CsVI3 in P63/mmc; PBE; magnetic moment: 0.00 μB per formula unit
Ba3Co(CN)3 in P63/m; r2SCAN; magnetic moment: 0.00 μB per formula unit
NaCl-type scandium antimonide; r2SCAN+rVV10; magnetic moment: 0.00 μB per formula unit
CaOsO3 in Pnma; r2SCAN (remark: the magnetic order is undecided); magnetic moment: 0.00 μB per formula unit
Nb6GaSn in Pm-3; r2SCAN; magnetic moment: 1.70 μB per formula unit
Th6Pd16Al7 in Fm-3m; r2SCAN; magnetic moment: 0.00 μB per formula unit
GeAs2Te4 in R-3m; r2SCAN; magnetic moment: 0.00 μB per formula unit
Ba16Ti7GeSe32 in Cm; HSEsol; magnetic moment: 0.00 μB per formula unit
LiBe3AlS5 in C2221; r2SCAN; magnetic moment: 0.00 μB per formula unit
RuCoRh in Pmm2; optPBE-vdW (remark: another spin order may be lower); magnetic moment: 1.13 μB per formula unit
Pb8Zn3F22 in P21/c; r2SCAN; magnetic moment: 0.00 μB per formula unit
TlHf4Zr2N7 in R-3m; r2SCAN; magnetic moment: 0.00 μB per formula unit